According to r2SCAN with HSE06 band edges, the F(O) defect in Ba₂CaPd₃O₆ (Fmmm, No. 69) (Wyckoff position 32p at (0.19, 0.12, 0.4)) (remark: further charges may be stable) has a unpaired electrons (charge +1) of 0.00, a unpaired electrons (charge 0) of 1 and a unpaired electrons (charge -1) of 0.00.
At the r2SCAN+rVV10 level, GeAsP (P21) (at 600 K) shows a lattice thermal conductivity (a) of 9.1 W/(m K), a lattice thermal conductivity (b) of 9.5 W/(m K) and a lattice thermal conductivity (c) of 2.0 W/(m K).
According to DFT-r2SCAN, Ti₆MnGa₃ (P2₁/m, No. 11) has a net moment of 0.00 μB/atom.
At the DFT-r2SCAN level, RuRh2Al3 (P4/mmm) shows an elastic constant (C11) of 384 GPa, an elastic constant (C12) of 131 GPa, an elastic constant (C13) of 134 GPa, an elastic constant (C33) of 389 GPa, an elastic constant (C44) of 123 GPa and an elastic constant (C66) of 130 GPa.
At the DFT-r2SCAN level, Ag₂MgGeO₄ (Pc, No. 7) shows a density of 5.67 g/cm³, an energy above competing phases of 39 meV/atom and a cohesive energy of 4.32 eV/atom.
According to r2SCAN+U, Mg19CoO20 (P4/mmm) has a volume of 9.3 Å³/atom.
According to DFT-PBEsol, SrPt₂Zn₃ (P6/mmm, No. 191) ([112̄0]–[11̄00] shear strain: +3.38%) (remark: without LO-TO splitting) has a top optical phonon of 227 cm-1.
According to r2SCAN+U+rVV10, Cu₅O₅N(1̄13) surface (P1̄, No. 2) (remark: may be polar) has a surface energy of 1.15 J/m2.
At the DFT-r2SCAN level, Sc₆InGa (P4/mmm, No. 123) shows a plasma frequency of 2.62 eV, a rms Fermi velocity of 3.09 ×10⁵ m/s, a resistivity times mean free path of 24.0 ×10⁻¹⁶ Ω m², a lowest plasma frequency of 2.58 eV, a highest plasma frequency of 2.63 eV and a resistivity times mean free path along best axis of 23.5 ×10⁻¹⁶ Ω m².
At the r2SCAN+rVV10 level, BaGdCuSe₃ (Cmcm, No. 63) shows a shear modulus of 27.4 GPa, a Young's modulus of 69.8 GPa, a Poisson ratio of 0.28, a density of 6.38 g/cm³, a hydrostatic bulk modulus of 51.6 GPa and a universal anisotropy index of 1.3.
According to DFT-HSE06, Y₃GaS₆(110) surface (Cmc2₁, No. 36) (S termination above Y, S and S, from the bulk band edges) has a surface ionization energy of 6.45 eV.
According to DFT-r2SCAN, NdCuSi (P6₃/mmc, No. 194) has a highest phonon energy of 41 meV.
At the r2SCAN+rVV10 level, Pt₂SnBi₃ (Pm, No. 6) shows a states at the Fermi level per eV per atom of its element (Pt 5d) of 0.12, a states at the Fermi level per eV per atom of its element (Sn 5s) of 0.047, a states at the Fermi level per eV per atom of its element (Sn 5p) of 0.24, a states at the Fermi level per eV per atom of its element (Bi 6s) of 0.026 and a states at the Fermi level per eV per atom of its element (Bi 6p) of 0.32.
According to DFT-r2SCAN, Sr3Pd7Zn2 (R-3m) has an interband ε2 (0.5 eV) of 55, an interband ε2 (0.75 eV) of 32, an interband ε2 (1 eV) of 25, an interband ε2 (1.25 eV) of 28, an interband ε2 (1.5 eV) of 27 and an interband ε2 (2 eV) of 20.
According to DFT-r2SCAN, Mg3Zn2O5 (R-3m) has a hole mass (harmonic mean over directions) of 1.132 m_e.
At the DFT-r2SCAN level, Ba₅SrAu₄ (C2/m, No. 12) shows an elastic constant (C46) of -1.5 GPa.